Formula	Space group	Case	Method	Remark	Result	experiment
Ti3AlC2 on AlAs(001)	-	-	r2SCAN with HSE06 band edges	this method failed its lab check	n-type barrier height 0.70 eV; p-type barrier height 1.29 eV	-
2H-CuInO2	P63/mmc	Cu-site vacancy, under the most favorable growth conditions for the defect	r2SCAN with HSE06 band edges	-	formation energy at the VBM for charge state 0 2.03 eV; formation energy at the VBM for charge state -1 2.13 eV	-
tetragonal SrS2(100) deposited on cubic SrSe(100), coincidence cell 2	-	-	r2SCAN+rVV10 with HSE06 band edges	-	valence-band offset (SrS2 minus SrSe) 0.897 eV; conduction-band offset (SrS2 minus SrSe) 0.333 eV	-
Ga4Sb3As	P3m1	-	PBEsol	metallic, and in good metals electrons carry most of the heat; the lattice part leaves out scattering by electrons, so may be too high	frequency of the lowest Γ-point optical mode (negative values denote imaginary frequencies) 36.16 cm⁻¹; lattice thermal conductivity (κxx + κyy + κzz)/3 at 300 K 16.25 W/(m K); lattice contribution to the thermal conductivity normal to the c axis at 300 K 17.43 W/(m K); c-axis component of the lattice thermal conductivity tensor at 300 K 13.90 W/(m K); average lattice thermal conductivity of the isotopically pure crystal at 300 K 16.55 W/(m K)	GaAs0.25Sb0.75 (alloy, F-43m): thermal conductivity = 0.058 W/(cm K) (ceramic, 300 K, total, hot pressed)